Calculated properties

At the r2SCAN level, ScPb2TaO6 (P4/mmm) shows a unit cell volume of 134.9 Å³ and a number of atoms in the cell of 10.

At the PBE level, TaNbO5 (Pmc21, orthorhombic) shows a unit cell volume (Z = 2) of 249.8 Å³.

At the MACE-MPA-0 (machine-learned potential) level, YSiGeNbSe8 (I-4m2, tetragonal) shows a unit cell volume (Z = 2) of 655.5 Å³.

At the r2SCAN level, RuCoAl2 (P4/mmm, tetragonal) shows a unit cell volume (Z = 1) of 49.45 Å³.